Calculated properties

When ScAlCO (space group R-3m) is calculated with r²SCAN+rVV10, the unit-cell volume (hexagonal axes, 24 atoms) is 277.2 Å³ and the volume per atom is 11.55 Å³.
We ran r²SCAN+D4 on the indium sodium silver oxide InNa2AgO2 (space group I4mm) and found that its unit-cell volume is 201.5 Å³, its number of atoms in the cell is 12 and its volume per atom is 16.79 Å³.
When Bi8TeSe3P2 (space group Pm) is calculated with r²SCAN+D3(BJ), the unit-cell volume (14 atoms) is 409.4 Å³.
When pyrochlore Sc2Ge2O7 is calculated with DFT (r2SCAN), the unit-cell volume is 892.2 Å³ and the number of atoms in the cell is 88.
When the hafnium indium nitride Hf3InN (space group Cmcm) is calculated with r²SCAN+rVV10, the unit-cell volume (Z = 4) is 350.4 Å³.
We ran r²SCAN+rVV10 on Tl2SiP2 (space group Ibam) and found that its unit-cell volume is 499.2 Å³ and its number of formula units Z is 4.
When Sn2CSi (space group C2) is calculated with MS0, the unit-cell volume is 320.8 Å³, the number of atoms in the cell is 16 and the volume per atom is 20.05 Å³.
We ran DFT (r2SCAN) on Sn6Ge2TeSe7 (space group I4/mmm) and found that its unit-cell volume is 849.7 Å³ and its number of atoms in the cell is 32.
We ran DFT (r2SCAN) on CsHS (space group P4/nmm) and found that its unit-cell volume (Z = 2) is 160.8 Å³.
When SnGe2As2 (space group P-3m1) is calculated with DFT (r2SCAN), the unit-cell volume is 266.7 Å³, the number of formula units Z is 2 and the volume per atom is 26.67 Å³.
When the Zr-In compound ZrIn3 (space group Pm-3m) is calculated with DFT-PBEsol, the unit-cell volume (Z = 1) is 87.32 Å³ and the volume per atom is 21.83 Å³.
We ran MACE-MPA-0 (machine-learned potential) on stishovite (SiO2) (space group P42/mnm) and found that its unit-cell volume (Z = 2) is 48.73 Å³.
We ran PET-MAD-S 1.6+D3(BJ) (machine-learned potential) on ZrGe5N8 (space group R-3m) and found that its unit-cell volume (hexagonal axes) is 439.9 Å³, its number of atoms in the cell is 42 and its volume per atom is 10.47 Å³.
When the Fe-Co-Ga compound FeCo4Ga (space group P3m1) is calculated with DFT (r2SCAN), the unit-cell volume (Z = 1) is 68.70 Å³.
We ran PET-OMat-S (machine-learned potential) on TaPO5 (space group C2/c) and found that its unit-cell volume is 375.3 Å³, its number of atoms in the cell is 28 and its volume per atom is 13.41 Å³.
We ran PET-OMAD-S (machine-learned potential) on hexagonal close-packed Zn and found that its unit-cell volume (2 atoms) is 28.32 Å³.
We ran DFT-PBE on the tantalum molybdenum boride Ta2Mo3B4 (space group P-6m2) and found that its unit-cell volume is 205.4 Å³, its number of formula units Z is 2 and its volume per atom is 11.41 Å³.
When Sc5Th2Zr3C2N8 (space group Cm) is calculated with DFT (r2SCAN), the unit-cell volume (40 atoms) is 527.2 Å³ and the volume per atom is 13.18 Å³.
We ran MACE-MPA-0 (machine-learned potential) on the Ta-Mn-Al compound TaMn4Al8 (space group I4/mmm) and found that its unit-cell volume is 365.0 Å³, its number of formula units Z is 2 and its volume per atom is 14.04 Å³.
When Ra4GeTe2 (space group I-42d) is calculated with r²SCAN+rVV10, the unit-cell volume (28 atoms) is 1201 Å³.
We ran SCAN on the gallium aluminum phosphide GaAlP2 (space group R3m) and found that its unit-cell volume (hexagonal axes, 12 atoms) is 243.6 Å³ and its volume per atom is 20.30 Å³.
When the calcium palladium antimonide CaPd6Sb4 (space group P-6m2) is calculated with DFT (r2SCAN), the unit-cell volume (11 atoms) is 215.6 Å³.
We ran MACE-MPA-0 (machine-learned potential) on Sr2NiCuSb2 (space group P-6m2) and found that its unit-cell volume is 155.8 Å³ and its number of formula units Z is 1.
When Cu2HgSnSe2S2 (space group Fmm2) is calculated with DFT-PBEsol, the unit-cell volume (Z = 4) is 721.9 Å³.